Calculated properties

crystal, space group, method, remark, total magnetic moment [μB per formula unit]
LiCaAlF6, P312, DFT-r2SCAN, -, 0.00
Sc4TiVPd6, C2/m, rMS-RPBEl, another spin order may be lower, 2.70
zirconium vanadium hydride ZrV2H2, I-4, DFT-PBE, -, 0.00
BaZnSiO4 (barium zinc orthosilicate), P63, r2SCAN+rVV10, -, 0.00